[r²SCAN] Lu2W3O12 in R-3c: self-trapping energy of the electron polaron = 0.79 eV, self-trapped electron level depth = 2.19 eV, depth of the small electron polaron state localised on tungsten = 2.19 eV